Calculated properties

amorphous Si4O5N2, O vacancy, mean over sites; HSE06 (remark: this method missed its lab check in oxides; a learned potential made the glass; HSE06 spreads holes too much in silica); vertical trap level above the valence band edge for q = -2 → -1 1.74 eV; -2 → -1 charge transition level below the conduction band bottom, atoms fixed in the relaxed structure of charge state -2 3.74 eV